Calculated properties

Q: What does r²SCAN give for La$_2$Pd$_4$InSn$_3$ (P-4m2)?
A: The calculated energy gap is 0.0 eV.